DFT results

Task: estimate the DFT (r2SCAN) result for In3Ir12WB2 (No. 115).
Answer: unit cell volume (18 atoms) 258.8 Å³

Q: What does r2SCAN+D3(BJ) give for Pt2HfS2Se4 (No. 156)?
A: The unit cell volume (Z = 1) is 196.7 Å³.